Calculated properties

1. Sr3CaAu2 (C2/m): DFT (r2SCAN) volume of the unit cell 899.0 Å³, number of formula units Z 4, volume per atom 37.46 Å³
2. Nb₂CAl MAX phase (P6₃/mmc): DFT (r2SCAN) unit-cell volume 116.4 Å³, number of atoms in the cell 8
3. ErGa (Cmcm): DFT (r2SCAN) unit-cell volume (Z = 4) 185.7 Å³, volume per atom 23.22 Å³
4. Ba₂ZrTiO₆ (P4mm): rigid-ion Morse (force field) (remark: doubtful) unit cell volume 137.7 Å³, number of formula units Z 1
5. Zn2MgWO6 (P21/c): DFT (r2SCAN) unit cell volume (20 atoms) 206.6 Å³
6. Cs2PtC2 (P-3m1): DFT (r2SCAN) conventional cell volume 146.3 Å³, number of formula units Z 1
7. wurtzite InN (P63mc): DFT-PBE volume of the conventional unit cell 64.37 Å³, number of atoms in the cell 4, volume per atom 16.09 Å³
8. Pt₂CuSn (P4/mmm): DFT (r2SCAN) unit cell volume 62.20 Å³, number of formula units Z 1